Calculated properties

monoclinic Mn5SiO12(11-1) surface [C2/m, No. 12] by r²SCAN+U → surface energy 1.5 J/m2
hexagonal Hf2GaN [P6_3/mmc, No. 194] by r²SCAN+D3(BJ)-ATM → energy of formation -1.2 eV/atom